Simulation summary

formula & symmetry & method & volume of the conventional unit cell (14 atoms) [Å³] \\
\hline
V₃BC₃ & Imm2 & BEEF-vdW & 112.5 \\